[Meep, on r²SCAN+rVV10] Ge5AsTe4 [I4/mmm]: polarization extinction ratio (PER) of the wire grid at 248 nm = 10.2 dB, transmission of the wire grid at 248 nm = 41 %
[an index that was given by hand] SrIrAs₂ [Cmcm, orthorhombic], gap: HSE06, wavelength: 248, period: 100, width: 30, height: 150 (remark: with an index that was given by hand): polarization extinction ratio (PER) of the wire grid at 248 nm = 25.3 dB, transmission of the wire grid at 248 nm = 45 %, thin-film refractive index (n) at λ = 248 nm = 1.77, Im(ñ) of the film at 248 nm = 2.15
[Meep, on r²SCAN with the gap of VASP's G0W0 from r²SCAN] CdMn₂O₄ [I4₁/amd, tetragonal], gap: G0W0, wavelength: 248, period: 100, width: 30, height: 150: polarization extinction ratio (PER) of the wire grid at 248 nm = 16.9 dB, transmission of the wire grid at 248 nm = 56 %